Calculated properties

Formula; Method; Remark; Result; measured
I-42d AgGaSe2(101) on I-42d AgAlSe2(101); r²SCAN+rVV10; not checked against measurements; "valence band offset (film relative to the substrate) 0.25 eV; conduction band offset (film relative to the substrate) -0.70 eV"; -
Fm-3m Tl2PtCl6(110) on Cmce KO(010); r²SCAN+rVV10 with HSE06 band edges; -; "valence band offset (film relative to the substrate) -1.31 eV; conduction band offset (film relative to the substrate) -2.99 eV"; -
InAs (110)/Ba2TiO4 (10-1) junction; r²SCAN+rVV10 with HSE06 band edges; -; "valence band offset (film relative to the substrate) 2.54 eV; conduction band offset (film relative to the substrate) -2.94 eV"; -
Cu3TaSe4 (110)/CaF2 (110) junction; r²SCAN+rVV10 with HSE06 band edges; -; "valence band offset (film relative to the substrate) 4.69 eV; conduction band offset (film relative to the substrate) -2.41 eV"; -
TeO3 (10-11)/Ba2PCl (10-14) junction; r²SCAN+rVV10 with HSE06 band edges; -; "valence band offset (film relative to the substrate) -3.22 eV; conduction band offset (film relative to the substrate) -1.89 eV"; -
AlF3 (10-11)/ZnSnF6 (01-12) junction; r²SCAN+rVV10 with HSE06 band edges; -; "valence band offset (film relative to the substrate) -0.519 eV; conduction band offset (film relative to the substrate) 3.90 eV"; -
SrV2O6 (100)/tetragonal ZrO2 (101) junction; r²SCAN+rVV10 with HSE06 band edges; -; "valence band offset (film relative to the substrate) -2.55 eV; conduction band offset (film relative to the substrate) -4.04 eV"; -
R-3m Ba3P2O8(0001) on P63/mmc MoSe2(0001); r²SCAN+rVV10 with HSE06 band edges; -; "valence band offset (film relative to the substrate) -0.50 eV; conduction band offset (film relative to the substrate) 5.15 eV"; -
F-43m InP(110) on Fd-3m Ge(110); HSE; -; valence band offset (film relative to the substrate) -0.86 eV; the interface of Ge with InP: valence band offset 0.64 eV (Ge's edge is the higher, (110) face, amorphous Ge on InP(110), photoemission)
CdF2 (110)/trigonal SiO2 (10-10) junction; r²SCAN+rVV10 with HSE06 band edges; -; "valence band offset (film relative to the substrate) -1.87 eV; conduction band offset (film relative to the substrate) -4.51 eV"; -
Sr2TiO4 (110)/hexagonal CdS (11-20) junction; r²SCAN+rVV10 with HSE06 band edges; -; "valence band offset (film relative to the substrate) -0.98 eV; conduction band offset (film relative to the substrate) 0.36 eV"; -
Cu3VS4 (110)/TaON (100) junction; r²SCAN+rVV10 with HSE06 band edges; -; "valence band offset (film relative to the substrate) 1.98 eV; conduction band offset (film relative to the substrate) 0.909 eV"; -
P63/mmc BN(0001) on R-3m RbLaO2(0001); r²SCAN+rVV10 with HSE06 band edges; -; "valence band offset (film relative to the substrate) -4.03 eV; conduction band offset (film relative to the substrate) -3.26 eV"; -
TaBO4 (110)/Bi2MoO6 (110) junction; r²SCAN+rVV10 with HSE06 band edges; -; "valence band offset (film relative to the substrate) -0.787 eV; conduction band offset (film relative to the substrate) 1.46 eV"; -
AlGaAs2 (001) [zincblende (100)]/ZnGeAs2 (100) junction, coincidence cell 3; HSE; not checked against measurements; "valence band offset (film relative to the substrate) -0.32 eV; conduction band offset (film relative to the substrate) 0.40 eV"; -
ScN (100)/tetragonal ZrO2 (001) junction; r²SCAN+rVV10 with HSE06 band edges; -; "valence band offset (film relative to the substrate) 3.01 eV; conduction band offset (film relative to the substrate) -1.75 eV"; -
R-3m LaCuO2(01-12) on R-3m SrNiF6(10-10); r²SCAN+rVV10 with HSE06 band edges; -; "valence band offset (film relative to the substrate) 2.64 eV; conduction band offset (film relative to the substrate) 2.62 eV"; -
Pnma Sb2S3(100) on I-4 Hg2GeSe4(001); r²SCAN+rVV10 with HSE06 band edges; -; "valence band offset (film relative to the substrate) -0.30 eV; conduction band offset (film relative to the substrate) 0.37 eV"; -
YScO3 (001)/KNbO3 (010) junction; r²SCAN+rVV10 with HSE06 band edges; -; "valence band offset (film relative to the substrate) 0.51 eV; conduction band offset (film relative to the substrate) 3.52 eV"; -
Ba2BiSbO6 (11-20)/CuInS2 (101) junction, coincidence cell 2; r²SCAN+rVV10 with HSE06 band edges; -; "valence band offset (film relative to the substrate) -1.27 eV; conduction band offset (film relative to the substrate) 0.246 eV"; -
PbS (110)/RbErS2 (10-14) junction; r²SCAN+rVV10 with HSE06 band edges; 4f levels left out; "valence band offset (film relative to the substrate) 1.06 eV; conduction band offset (film relative to the substrate) -1.66 eV"; -
CuInTe2 (110)/AgAlTe2 (110) junction, coincidence cell 3; HSE; this method missed its lab check; "valence band offset (film relative to the substrate) 0.48 eV; conduction band offset (film relative to the substrate) -0.65 eV"; -
P3121 Te(10-10) on Pbcn Rh2O3(010); r²SCAN+rVV10 with HSE06 band edges; -; "valence band offset (film relative to the substrate) 1.05 eV; conduction band offset (film relative to the substrate) -1.10 eV"; -
monoclinic Al2O3 (100)/BeO (10-10) junction; r²SCAN+rVV10 with HSE06 band edges; -; "valence band offset (film relative to the substrate) 1.17 eV; conduction band offset (film relative to the substrate) -1.79 eV"; -